## Co3As [Pm-3n, #223]
DFT-LDA results
remark: doubtful: it includes the strain energy of another functional's geometry
formation energy: 0.10 eV/atom

## CdCoCl4 [C2/m, #12]
r2SCAN+U+rVV10 results
electron mass (along b): 20 m_e